Computed values

At the r2SCAN meta-GGA level, layered perovskite Li2SrTa2O7 [I4/mmm] shows a frequency of the strongest IR mode of 599 1/cm, an integrated molar absorption coefficient of the strongest IR band of 4400 km/mol, a total infrared absorption intensity of 16379 km/mol and a highest polar LO phonon frequency of 838 1/cm.
At the r2SCAN meta-GGA level, Hf2Pd2GaBi [I-42d] shows a frequency of the strongest IR mode of 189 1/cm, an integrated molar absorption coefficient of the strongest IR band of 320 km/mol, a total infrared absorption intensity of 915 km/mol and a highest polar LO phonon frequency of 206 1/cm.
According to r2SCAN and HSE06, AgSO4·H2O [P-1] has a frequency of the strongest IR mode of 3326 1/cm, an integrated molar absorption coefficient of the strongest IR band of 2388 km/mol, a total infrared absorption intensity of 10358 km/mol and a highest polar LO phonon frequency of 3406 1/cm.
According to r2SCAN+rVV10 and r2SCAN, CsNiCl3-type cesium cadmium tribromide has a frequency of the strongest IR mode of 110 1/cm, an integrated molar absorption coefficient of the strongest IR band of 134 km/mol, a total infrared absorption intensity of 349 km/mol and a highest polar LO phonon frequency of 176 1/cm.